| crystal | symmetry | functional | result |
|---|---|---|---|
| intermetallic Co₇Cu | No. 225 | DFT-r2SCAN | unit-cell volume (32 atoms) 348.4 Å³ |
| titanium niobium selenide TiNbSe₄ | No. 12 | r2SCAN+rVV10 | unit-cell volume (Z = 2) 264.5 Å³ |
| ScGa2Al3 | P-4m2 | r2SCAN+SOC | unit-cell volume 108.0 Å³; number of atoms in the cell 6; volume per atom 18.00 Å³ |
| vanadium manganese germanide V₆MnGe | No. 200 | DFT-r2SCAN | unit-cell volume 104.7 Å³; number of atoms in the cell 8 |
| Cu₂CeSiGe | No. 107 | SevenNet-l3i5 (machine-learned potential) | unit-cell volume (Z = 2) 169.2 Å³; volume per atom 16.92 Å³ |
| intermetallic Ti₂W₅ | No. 69 | DFT-PBEsol | unit-cell volume 439.0 Å³; number of atoms in the cell 28 |
| intermetallic PtCu₅Al₄ | No. 156 | EAM (force field) | unit-cell volume 139.8 Å³; number of atoms in the cell 10 |
| barium thulium oxide Ba₃Tm₄O₉ | No. 146 | DFT-r2SCAN | unit-cell volume (hexagonal axes, 48 atoms) 781.4 Å³; volume per atom 16.28 Å³ |